Simulation summary

compound, space group, theory, result
Ga2PAs, P3m1, PET-OMAD-S (machine-learned potential), unit cell volume 170.9 Å³; number of formula units Z 2; volume per atom 21.37 Å³
Zn2CaAs2, P-3m1, HSE06, volume of the conventional unit cell 105.7 Å³; number of formula units Z 1